First-principles data

Compound	Space group	Functional	Result
TiNi2P2	P-3m1	MACE-MPA-0 (machine-learned potential)	unit cell volume (Z = 1) 67.08 Å³
Zr2GeSiO8	Pm, no. 6	SevenNet-0 (machine-learned potential)	unit cell volume 132.0 Å³; number of formula units Z 1; volume per atom 11.00 Å³